DFT results

compound & space group & system & theory & result \\
\hline
zircon-type ScVO4 & I41/amd & Sr on Sc's site & r²SCAN, against HSE06's band edges & defect donor level below the conduction band edge 3.54 eV; acceptor charge transition level referenced to the VBM 0.62 eV; deepest defect energy level (above the VBM or below the CBM, whichever is closer) 0.62 eV; defect emission peak energy 2.54 eV; classical barrier for nonradiative carrier capture 1.48 eV \\
rhombohedral Y$_{3}$InO$_{6}$ & R$\bar{3}$, no. 148 & $\mathrm{Cu_{i}}$ & r²SCAN, against HSE06's band edges & defect donor level below the conduction band edge 1.02 eV; acceptor charge transition level referenced to the VBM 4.39 eV; deepest defect energy level (above the VBM or below the CBM, whichever is closer) 1.62 eV \\